First-principles data

Within r2SCAN+rVV10, In₂Se₅Zn₂ [No. 160] is found to have a volume of the conventional unit cell (hexagonal axes, 27 atoms) of 677.7 Å³ and a volume per atom of 25.10 Å³.
AsBi₃Ca₈O₂ [No. 38] was studied in DFT (r2SCAN), where its volume of the conventional unit cell (28 atoms) equals 721.8 Å³ and its volume per atom equals 25.78 Å³.
Within r2SCAN+rVV10, La₂O₆PdSi [No. 14] is found to have a volume of the conventional unit cell of 564.4 Å³ and a number of formula units Z of 4.
Lu₂O₅Se₂Ti₂ [No. 139] was studied in DFT (r2SCAN), where its volume of the conventional unit cell equals 340.3 Å³, its number of atoms in the cell equals 22 and its volume per atom equals 15.47 Å³.
CoFe₃Ni₇Pt [No. 25] was studied in DFT (r2SCAN), where its volume of the conventional unit cell equals 136.2 Å³, its number of atoms in the cell equals 12 and its volume per atom equals 11.35 Å³.
Within hybrid DFT (HSE06), chalcopyrite As₂BeSi [No. 122] is found to have a volume of the conventional unit cell of 301.7 Å³ and a number of atoms in the cell of 16.
CaLaPdZn [No. 216] was studied in DFT (r2SCAN), where its volume of the conventional unit cell equals 386.6 Å³ and its number of formula units Z equals 4.
Within DFT (r2SCAN), O₈Sr₃Ta₂ [No. 15] is found to have a volume of the conventional unit cell of 795.6 Å³ and a number of formula units Z of 4.
Within DFT (PBEsol), zirconium monosulfide (ZrS) [No. 129] is found to have a volume of the conventional unit cell of 69.14 Å³ and a number of atoms in the cell of 4.
Within DFT (r2SCAN), Ti5C4N [R-3m] is found to have a volume of the conventional unit cell (hexagonal axes, 30 atoms) of 300.0 Å³.
Within DFT (PBEsol), Ge₂NdPd [No. 63] is found to have a volume of the conventional unit cell of 319.3 Å³ and a number of formula units Z of 4.
Within DFT (r2SCAN), In₄Pd [No. 229] is found to have a volume of the conventional unit cell (10 atoms) of 250.5 Å³.
wurtzite manganese mononitride was studied in DFT (r2SCAN), where its volume of the conventional unit cell (4 atoms) equals 44.04 Å³.
Al3P2As [P3m1] was studied in revTPSS, where its volume of the conventional unit cell (Z = 1) equals 128.1 Å³.
BiPd₂Rh [No. 51] was studied in r2SCAN+rVV10, where its volume of the conventional unit cell (16 atoms) equals 263.4 Å³.
Within DFT (PBE), orthorhombic Al₆Mn is found to have a volume of the conventional unit cell of 429.6 Å³ and a number of formula units Z of 4.
Within DFT (r2SCAN), Ca₂O₆TiZr [No. 123] is found to have a volume of the conventional unit cell (10 atoms) of 127.0 Å³ and a volume per atom of 12.70 Å³.
InSc₂Te₂Y [No. 99] was studied in AM05, where its volume of the conventional unit cell (6 atoms) equals 153.1 Å³ and its volume per atom equals 25.52 Å³.
Ge₂MnMoZr₂ [No. 115] was studied in DFT (r2SCAN), where its volume of the conventional unit cell (Z = 1) equals 104.5 Å³ and its volume per atom equals 17.41 Å³.
Within SevenNet-0 (machine-learned potential), Ge₂NiPtSc [No. 119] is found to have a volume of the conventional unit cell of 165.9 Å³ and a number of formula units Z of 2.
Within DFT (r2SCAN), theta-Al₂Cu [No. 140] is found to have a volume of the conventional unit cell (Z = 4) of 172.5 Å³ and a volume per atom of 14.38 Å³.
Within PET-MAD-S 1.6 (machine-learned potential), Be2Cd4SeTe5 [Pmm2] is found to have a volume of the conventional unit cell (12 atoms) of 354.7 Å³ and a volume per atom of 29.56 Å³.
Within DFT (r2SCAN), AlPt₅Sn [No. 123] is found to have a volume of the conventional unit cell of 117.0 Å³ and a number of formula units Z of 1.
L12 Pd3Pt [Pm-3m] was studied in DFT (PBE), where its volume of the conventional unit cell (4 atoms) equals 61.29 Å³.